Computed values

1. glassy SbTe (atomic ratio Sb:Te = 18:82): r2SCAN+rVV10 density 5.837 g/cm³, Young's modulus 19.260 GPa, mean coordination 2.500, mean bond length 2.886 Å
2. K2Ca2Ge2O7 (#162): r2SCAN nearest neighbours (Ge–O) 1.75 Å, nearest neighbours (Ca–O) 2.35 Å, nearest neighbours (K–O) 2.91 Å